Calculated properties

r²SCAN predicts that Ce3Pb5Sn2 (Cmmm) has an energy above the hull (EAH) of 0.0 meV/atom, a cohesive energy Ec of 3.83 eV per atom, a DOS at the Fermi level of 0.55 per eV per atom, a bare Sommerfeld coefficient of 13.0 mJ/(mol K²), a crystal density of 9.56 g/cm³ and a formation energy with SOC of -0.603 eV per atom.

r²SCAN predicts that Zr4AuZnC2 (P-6m2, hexagonal) has an energy above the hull (EAH) of 100 meV/atom, a cohesive energy Ec of 6.03 eV per atom, a DOS at the Fermi level of 0.61 per eV per atom, a bare Sommerfeld coefficient of 11.44 mJ/(mol K²), a crystal density of 7.94 g/cm³ and a formation energy with SOC of -0.678 eV per atom.

r²SCAN gives Ca3Mg2Al (P4/mmm, tetragonal) an energy above the hull (EAH) of 46 meV/atom, a cohesive energy Ec of 2.34 eV per atom, a DOS at the Fermi level of 0.63 per eV per atom, a bare Sommerfeld coefficient of 8.88 mJ/(mol K²) and a crystal density of 1.85 g/cm³.

r²SCAN+U gives La2CoO5 (Pnma, orthorhombic) an energy above the hull (EAH) of 94 meV/atom, a DOS at the Fermi level of 0.22 per eV per atom, a bare Sommerfeld coefficient of 4.16 mJ/(mol K²) and a crystal density of 5.75 g/cm³.